[DFT-PBE] Cu in Fm-3m: unit cell volume (4 atoms) = 48.09 Å³
[DFT-PBEsol] NaAgCl2 in P4/mmm: unit cell volume = 83.21 Å³, number of formula units Z = 1
[DFT (r2SCAN)] LaMo2Sn2C in P4/mmm: unit cell volume (6 atoms) = 116.7 Å³
[DFT (LDA)] Hf2Pb3C3Sn2 in R3m: unit cell volume (hexagonal axes, Z = 3) = 609.9 Å³, volume per atom = 20.33 Å³
[r2SCAN+U] orthorhombic CrVO4 in Cmcm: unit cell volume (24 atoms) = 276.2 Å³, volume per atom = 11.51 Å³
[HSE06+D3(BJ)] C7H5Br2NO2 in P-1: unit cell volume (34 atoms) = 416.8 Å³
[DFT (r2SCAN)] NbAu2 in Fd-3m: unit cell volume = 434.2 Å³, number of atoms in the cell = 24
[DFT (r2SCAN)] Pd3Cu3Zn2Al4 in P-3m1: unit cell volume (Z = 1) = 161.9 Å³
[PET-OMat-S (machine-learned potential)] SnCu in R-3m: unit cell volume (hexagonal axes, 6 atoms) = 114.8 Å³
[DFT-PBE] Ti2MoAl in Fm-3m: unit cell volume (16 atoms) = 256.5 Å³
[DFT (r2SCAN)] Be2Sn2P3Bi in P1: unit cell volume (8 atoms) = 177.5 Å³, volume per atom = 22.19 Å³
[MACE-MPA-0 (machine-learned potential)] K3Na3O2S in Cm: unit cell volume = 450.9 Å³, number of atoms in the cell = 18
[DFT (r2SCAN)] TlInBi2O8 in C2/m: unit cell volume (Z = 2) = 381.1 Å³, volume per atom = 15.88 Å³
[MACE-MPA-0 (machine-learned potential)] mattagamite (CoTe2): unit cell volume (Z = 2) = 130.5 Å³, volume per atom = 21.75 Å³
[DFT (r2SCAN)] Mg2HfPt3 in P-3m1: unit cell volume (12 atoms) = 199.7 Å³
[r2SCAN+U] MgCoMnF6 in P42nm: unit cell volume (18 atoms) = 214.2 Å³
[PET-OMat-S (machine-learned potential)] MgHgTe2 in R3m: unit cell volume (hexagonal axes) = 427.9 Å³, number of formula units Z = 3, volume per atom = 35.66 Å³
[HSE03] Ti3Pb in Pm-3n (remark: doubtful: the cells may be in different spin or electronic states, so their differences needn't come from the stated change): unit cell volume (Z = 2) = 149.6 Å³
[DFT (r2SCAN)] MgCu2SiSeTe3 in Cm: unit cell volume (16 atoms) = 419.7 Å³, volume per atom = 26.23 Å³
[vdW-DF3-opt2] CoGe2 in I4/mcm: unit cell volume (Z = 4) = 166.0 Å³
[DFT (r2SCAN)] W2PtGe5 in P4/mmm: unit cell volume = 127.5 Å³, number of atoms in the cell = 8
[DFT (r2SCAN)] LiMgIrGa in F-43m: unit cell volume (Z = 4) = 230.9 Å³
[WC] ScNbB4 in P6/mmm: unit cell volume (6 atoms) = 56.42 Å³
[DFT (r2SCAN)] CuNbO3 in C2/m: unit cell volume (40 atoms) = 549.3 Å³